PtAgAu₂ [P4/mmm, No. 123] was studied in DFT-r2SCAN, where its field gradient Vzz (Ag) equals 2.14 ×10²¹ V/m² and its field gradient's asymmetry (Ag) equals 0.00.
CaSn₅ [P6/mmm, No. 191] was studied in DFT-r2SCAN, where its field gradient Vzz (Ca) equals -2.06 ×10²¹ V/m², its field gradient's asymmetry (Ca) equals 0.00, its quadrupole coupling size (Ca) equals 2.03 MHz and its highest NQR line (Ca) equals 0.436 MHz.
Within r2SCAN+rVV10, Tl₂AgU₂Se₆ [C2/m, No. 12] is found to have a field gradient Vzz (Tl) of -6.39 ×10²¹ V/m², a field gradient Vzz (Ag) of -2.45 ×10²¹ V/m² and a field gradient's asymmetry (Ag) of 0.78.
SrPbAc₂O₆ [R3, No. 146] was studied in DFT-r2SCAN, where its field gradient Vzz (Sr) equals 5.14 ×10²¹ V/m², its field gradient's asymmetry (Sr) equals 0.00, its quadrupole coupling size (Sr) equals 37.9 MHz, its highest NQR line (Sr) equals 6.32 MHz, its field gradient Vzz (Pb) equals 2.99 ×10²¹ V/m² and its field gradient's asymmetry (Pb) equals 0.00.
Sr₂YTcO₆ [P2₁/c, No. 14] was studied in DFT-r2SCAN, where its field gradient Vzz (Sr) equals -3.89 ×10²¹ V/m², its field gradient's asymmetry (Sr) equals 0.66, its quadrupole coupling size (Sr) equals 28.7 MHz, its highest NQR line (Sr) equals 4.61 MHz, its field gradient Vzz (Y) equals -3.36 ×10²¹ V/m² and its field gradient's asymmetry (Y) equals 0.64.
Within DFT-r2SCAN, LaAu₂ZnSi [I-4m2, No. 119] is found to have a field gradient Vzz (La) of 7.36 ×10²¹ V/m², a field gradient's asymmetry (La) of 0.00, a quadrupole coupling size (La) of 36.7 MHz, a highest NQR line (La) of 7.85 MHz, a field gradient Vzz (Zn) of -1.51 ×10²¹ V/m² and a field gradient's asymmetry (Zn) of 0.00.
KMnGa₂(PO₄)₃·2H₂O [C2/c, No. 15] was studied in r2SCAN+U, where its field gradient Vzz (K) equals 2.06 ×10²¹ V/m², its field gradient's asymmetry (K) equals 0.17, its quadrupole coupling size (K) equals 3.00 MHz, its highest NQR line (K) equals 1.51 MHz, its field gradient Vzz (Mn) equals -3.41 ×10²¹ V/m² and its field gradient's asymmetry (Mn) equals 0.29.
Within r2SCAN+rVV10, Cs₂AgU₃Se₈ [Cm, No. 8] is found to have a field gradient Vzz (Ag) of 1.51 ×10²¹ V/m² and a field gradient's asymmetry (Ag) of 0.28.
TiWRe [Cmcm] was studied in DFT-r2SCAN, where its field gradient Vzz (Re) equals 6.92 ×10²¹ V/m², its field gradient's asymmetry (Re) equals 0.53, its quadrupole coupling size (Re) equals 325 MHz and its highest NQR line (Re) equals 92.8 MHz.
Within r2SCAN+rVV10, C16H38Br2N2O2 [P-1] is found to have a field gradient Vzz (O) of -14.4 ×10²¹ V/m², a field gradient's asymmetry (O) of 0.80, a quadrupole coupling size (O) of 8.93 MHz, a highest NQR line (O) of 2.44 MHz, a field gradient Vzz (N) of -0.196 ×10²¹ V/m² and a field gradient's asymmetry (N) of 0.60.
BaMn₂(P₂O₇)₂ [P-1, No. 2] was studied in r2SCAN+U, where its field gradient Vzz (Ba) equals 13.8 ×10²¹ V/m², its field gradient's asymmetry (Ba) equals 0.22, its quadrupole coupling size (Ba) equals 78.8 MHz, its highest NQR line (Ba) equals 39.7 MHz, its field gradient Vzz (Mn) equals -5.59 ×10²¹ V/m² and its field gradient's asymmetry (Mn) equals 0.21.
LiNb₃Cl₈ [Cmce, No. 64] was studied in DFT-r2SCAN, where its field gradient Vzz (Li) equals 0.166 ×10²¹ V/m², its field gradient's asymmetry (Li) equals 0.46, its quadrupole coupling size (Li) equals 0.161 MHz and its highest NQR line (Li) equals 0.083 MHz.
Within DFT-r2SCAN, VNi₂Pd₆ [C2/m, No. 12] is found to have a field gradient Vzz (V) of 1.74 ×10²¹ V/m², a field gradient's asymmetry (V) of 0.22, a quadrupole coupling size (V) of 2.19 MHz, a highest NQR line (V) of 0.466 MHz, a field gradient Vzz (Ni) of 3.02 ×10²¹ V/m² and a field gradient's asymmetry (Ni) of 0.25.
TlSnVF₆ [P1, No. 1] was studied in r2SCAN+U, where its field gradient Vzz (Tl) equals -3.84 ×10²¹ V/m², its field gradient's asymmetry (Tl) equals 0.27, its field gradient Vzz (Sn) equals -15.6 ×10²¹ V/m², its field gradient's asymmetry (Sn) equals 0.38, its field gradient Vzz (V) equals -8.41 ×10²¹ V/m² and its field gradient's asymmetry (V) equals 0.24.
C₁₄H₁₅NOS [Pc, No. 7] was studied in r2SCAN+rVV10, where its field gradient Vzz (O) equals 14.9 ×10²¹ V/m², its field gradient's asymmetry (O) equals 0.62, its quadrupole coupling size (O) equals 9.20 MHz, its highest NQR line (O) equals 2.59 MHz, its field gradient Vzz (N) equals -7.56 ×10²¹ V/m² and its field gradient's asymmetry (N) equals 0.31.
Within DFT-r2SCAN, Au₁₂Zn₆Ge [R-3, No. 148] is found to have a field gradient Vzz (Zn) of -1.71 ×10²¹ V/m², a field gradient's asymmetry (Zn) of 0.86, a quadrupole coupling size (Zn) of 5.05 MHz, a highest NQR line (Zn) of 1.37 MHz, a field gradient Vzz (Ge) of -2.91 ×10²¹ V/m² and a field gradient's asymmetry (Ge) of 0.00.